| crystal | space group | functional | result |
|---|---|---|---|
| VCrIr₆ | P4/mmm | SevenNet-l3i5 (machine-learned potential) | volume of the unit cell 112.4 Å³; number of formula units Z 1; volume per atom 14.05 Å³ |
| Cd₃STe₂ | Imm2 | DFT-PBEsol | unit cell volume 368.2 Å³; number of atoms in the cell 12 |
| Sr₂OsGa | R3m | DFT-PBEsol | volume of the unit cell (hexagonal axes) 384.0 Å³; number of atoms in the cell 12 |
| InAl3N4 | R3m | SCAN+rVV10 | unit cell volume (hexagonal axes) 277.1 Å³; number of atoms in the cell 24 |